With PBE, we obtain for N<sub>2</sub>OTi<sub>2</sub>(010) surface (Cmc2<sub>1</sub>) (9.1 Å slab) an E<sub>vac</sub> − E<sub>CBM</sub> of 2.8 eV.